compound & space group & functional & result \\
\hline
(CH4O)2(Br2) & P21/c & r²SCAN+D4 & conventional cell volume (Z = 2) 366.8 Å³; volume per atom 13.10 Å³ \\
Ta2AuAg & Pmmm & MACE-MPA-0 (machine-learned potential) & conventional cell volume (Z = 1) 69.56 Å³ \\
CsMgBeBr5 & P1 & PET-MAD-S 1.6 (machine-learned potential) & conventional cell volume 266.0 Å³; number of formula units Z 1 \\
Pd4HgO8 & R-3m & DFT-r2SCAN & conventional cell volume (hexagonal axes) 568.1 Å³; number of formula units Z 3 \\